Calculated properties

| formula | symmetry | functional | result |
|---|---|---|---|
| CoPtNi2 | R3m | DFT-PBE | volume of the conventional unit cell (hexagonal axes) 148.9 Å³; number of formula units Z 3; volume per atom 12.41 Å³ |
| In2NAs | R3m | PET-MAD-S 1.6 (machine-learned potential) | unit cell volume (hexagonal axes) 257.4 Å³; number of formula units Z 3 |
| Pt5AgSi | P4/mmm | DFT-r2SCAN | unit cell volume 109.4 Å³; number of atoms in the cell 7 |
| Ti6CuAlGa | P-6 | PET-MAD-S 1.6 (machine-learned potential) | volume of the unit cell (Z = 1) 146.6 Å³ |
| HgZnGa3As3Se2 | R3m | r2SCAN+rVV10 | cell volume V (hexagonal axes) 707.1 Å³; number of atoms in the cell 30 |
| TaNbVCN2 | Pm | DFT-PBEsol | volume of the conventional unit cell 128.2 Å³; number of formula units Z 2 |
| AlBP2 | C2/m | DFT-PBEsol | unit cell volume 248.8 Å³; number of atoms in the cell 16 |
| Ti2SiGe | Pm | HSE12s | unit cell volume 60.27 Å³; number of formula units Z 1 |